DFT results

Task: estimate the HSE06 result for Ag₄InGaB₂S₈ (C2).
Answer: average of the 4 shortest interatomic distances from the In site 2.464 angstrom